Computed values

Calculations on ZrTaNbSi6 in P2, #3 with PET-OMAD-S (machine-learned potential) yield a volume of the conventional unit cell of 134.3 Å³, a number of formula units Z of 1 and a volume per atom of 14.93 Å³.
Calculations on PtSi in P213 with PET-MAD-S 1.6 (machine-learned potential) yield a unit cell volume of 119.6 Å³, a number of formula units Z of 4 and a volume per atom of 14.94 Å³.
Calculations on LiZn2AlO4 in I-42m with rigid-ion Morse (force field) yield a volume of the conventional unit cell (Z = 2) of 172.5 Å³.
Calculations on Ta4Pd in P-1 with PBEsol yield a cell volume V of 85.48 Å³ and a number of formula units Z of 1.
Calculations on Fr2CdH4 in I4/mmm with HISS yield a unit cell volume (Z = 2) of 298.9 Å³ and a volume per atom of 21.35 Å³.
Calculations on B4Sb3As in P-43m, #215 with LDA yield a volume of the unit cell (Z = 1) of 130.9 Å³.
With LAK, we obtain for NaH in Fm-3m a unit cell volume (Z = 4) of 106.6 Å³.
Calculations on NiPd2Pt in I4/mmm, #139 with PBE yield a unit-cell volume (Z = 2) of 115.4 Å³.
With PBE+D3(BJ), we obtain for TaWMo2S5Se3 in Pm a unit cell volume of 223.6 Å³ and a number of formula units Z of 1.
Calculations on Li2ZnGeSe4 in I-42m with HSE06 yield a unit cell volume of 370.4 Å³ and a number of formula units Z of 2.
With PBEsol+D3(BJ), we obtain for In3PAs2 in I-4m2, #119 a unit cell volume (Z = 2) of 316.4 Å³.
Calculations on TaNi2B2 in I4/mmm, #139 with r2SCAN+rVV10 yield a unit cell volume of 95.17 Å³ and a number of atoms in the cell of 10.